Computed values

compound; symmetry; case; method; electronic heat capacity coefficient γ [mJ/(mol K²)]
Ta3Zr2Fe2; C2/m; -2.4% isotropic strain within the (001) plane; PBEsol+DMFT; 14.490